Calculated properties

## Ag1 Cr2 O8 Y1 (I-4m2, no. 119)
DFT (r2SCAN) results
electron effective mass in the ab plane: 1.6 m₀
effective electron mass in the c direction: 1.8 m₀

## Cs2IBr (R-3m)
r2SCAN+rVV10 results
electron effective mass in the ab plane: 0.38 m₀
effective electron mass in the c direction: 0.37 m₀

## F5 Ga1 In2 (P4/mmm, no. 123)
DFT (r2SCAN) results
electron effective mass in the ab plane: 0.63 m₀
effective electron mass in the c direction: 1.1 m₀

## Cs2HfCl4F2 (C2/m)
r2SCAN+rVV10 results
electron effective mass perpendicular to the ab plane: 1.7 m₀
electron effective mass m<sub>e</sub>* along the b direction: 1.7 m₀

## Cl5 Fr1 Sn2 (I4/mcm, no. 140)
r2SCAN+rVV10 results
electron effective mass in the ab plane: 0.38 m₀

## Mn2 O9 Sr3 V1 (P2/c, no. 13)
r2SCAN+U results
electron effective mass at 4° from [101]: 0.25 m₀
electron effective mass at 24° from [10−1]: 2.1 m₀
electron effective mass m<sub>e</sub>* along the b direction: 35 m₀

## Mg2MnAsO6 (P1)
r2SCAN+U results
electron mass 2° off the c-axis: 2.4 m₀
electron m* at 3° relative to the a axis: 7.7 m₀
effective mass of electrons (3° from the normal to the a–c plane): 26 m₀

## Ag1 Br5 Ca1 Tl2 (Cmc2<sub>1</sub>, no. 36)
r2SCAN+rVV10 results
a-axis electron effective mass: 0.39 m₀
effective electron mass in the c direction: 0.51 m₀
electron effective mass m<sub>e</sub>* along the b direction: 14 m₀

## C2H5NS (P21/c)
r2SCAN+rVV10 results
electron effective mass m<sub>e</sub>* along the b direction: 1.0 m₀
electron mass 9° off the c-axis: 1.3 m₀
m<sub>e</sub>* (9° from a*): 3.3 m₀

## H2 Hf1 O4 Rb2 (C2/m, no. 12)
DFT (r2SCAN) results
electron effective mass m<sub>e</sub>* at 30° from the (001) normal: 0.44 m₀
electron effective mass at 17° from [10−1]: 0.48 m₀
electron effective mass m<sub>e</sub>* along the b direction: 0.50 m₀

## KCd(OCN)3 (Pnma)
DFT (r2SCAN) results
electron effective mass m<sub>e</sub>* along the b direction: 0.69 m₀
a-axis electron effective mass: 0.83 m₀
effective electron mass in the c direction: 0.89 m₀

## Gd5Tc2O12 (C2/m)
DFT (r2SCAN) results
electron m* at 4° relative to the a axis: 23 m₀
electron effective mass m<sub>e</sub>* along the b direction: 31 m₀

## RbKCdF4 (I4mm)
DFT (r2SCAN) results
electron effective mass in the ab plane: 0.52 m₀
effective electron mass in the c direction: 0.59 m₀

## Cl18 Cs1 Er1 Ta6 (P-31c, no. 163)
r2SCAN+rVV10 results
electron effective mass in the ab plane: 13 m₀
effective electron mass in the c direction: 6.5 m₀

## Cl1 F1 V1 (C2/m, no. 12)
r2SCAN+U+rVV10 results
electron effective mass m<sub>e</sub>* along the b direction: 1.6 m₀
electron m* at 19° relative to the a axis: 3.9 m₀
electron effective mass m<sub>e</sub>* at 19° from the (001) normal: 11 m₀

## C<sub>17</sub>H<sub>16</sub>ClN<sub>2</sub>O<sub>2</sub>P (P-1, no. 2)
r2SCAN+rVV10 results
electron effective mass at 2° from the b axis: 2.5 m₀
m<sub>e</sub>* (8° from a*): 22 m₀